Calculated properties

r2SCAN run on SiO₂ in I4̄3m finished: dE_g/dP = 135 meV/GPa, calculated dE_g/d ln V = -2.68 eV, bulk modulus B = 19.8 GPa; vs experiment: SiO2 (amorphous, fused silica): bulk modulus = 37 GPa (298 K, adiabatic)
r2SCAN run on LaAgW₂O₈ in P1̄ finished: dE_g/dP = -44.2 meV/GPa, calculated dE_g/d ln V = 2.77 eV, calculated direct band gap deformation potential ∂Eg,dir/∂ln V = 2.77 eV, bulk modulus B = 62.7 GPa